1. Ge2VSbS5 [P3m1]: HSE03 (remark: another spin order may be lower) magnetic moment 2.00 μB per formula unit